Simulation summary

- In3VO4 [Imm2]: DFT (LDA) (remark: doubtful) CBM effective mass 0.54 m₀
- ZrGeCl6 [C2/m]: r²SCAN+rVV10 CBM effective mass 1.70 m₀
- W2STeSe2 [Cm]: DFT-r2SCAN CBM effective mass 0.60 m₀
- TiV2MoO6 [R3]: r²SCAN+U CBM effective mass 23.00 m₀
- NaCuS [P63/mmc]: DFT-PBEsol CBM effective mass 0.09 m₀
- TiAgNaRb2Se4 [C222]: AM05 CBM effective mass 1.28 m₀
- NaCl (sodium chloride) [R3m], same cell size and shape as AgCl: DFT-HSE06 CBM effective mass 0.46 m₀
- SnMg2CaCl8 [P2/m]: r²SCAN+rVV10 CBM effective mass 2.10 m₀
- BiCa8PTe4Br2 [C222]: DFT-PBEsol CBM effective mass 0.31 m₀
- RbCuPdF5 [Pnma]: DFT-r2SCAN CBM effective mass 24.00 m₀
- Ag2ErTbSe4 [Cmm2]: DFT-r2SCAN CBM effective mass 0.45 m₀
- VAgMgO4 [I-4]: DFT-HSE06 (remark: doubtful) CBM effective mass 1.30 m₀
- LiPaO3 [Pnma]: DFT-r2SCAN CBM effective mass 9.60 m₀
- C8H10CdCl2N4 [Pc]: r²SCAN+rVV10 CBM effective mass 4.20 m₀
- C18H14N2O [C2/c]: r²SCAN+rVV10 CBM effective mass 14.00 m₀
- ordered Mg0.5Hg0.5S [Pmc21]: HSEsol CBM effective mass 0.19 m₀
- SrSeF6 [C2/m]: DFT-r2SCAN CBM effective mass 1.32 m₀
- SbP2O7 [Pna21]: DFT-r2SCAN CBM effective mass 1.60 m₀
- Mg4K2Cs2Sb3As [I4mm]: DFT (LDA) CBM effective mass 0.16 m₀
- CoZnKH6 [P312], at a pressure of 10 GPa: DFT-r2SCAN CBM effective mass 1.23 m₀
- HgHI [C2]: r²SCAN+rVV10 CBM effective mass 0.80 m₀
- In2Al3AsSb4 [R3m]: HISS CBM effective mass 0.14 m₀
- β-zirconium diiodide: r²SCAN+rVV10 CBM effective mass 1.10 m₀
- BaDy2O4 [Pnma]: DFT-r2SCAN CBM effective mass 0.64 m₀